Simulation summary

Task: estimate the r²SCAN result for SrTbF5 in P21/c.
Answer: volume of the unit cell 381.6 Å³, number of formula units Z 4 and volume per atom 13.63 Å³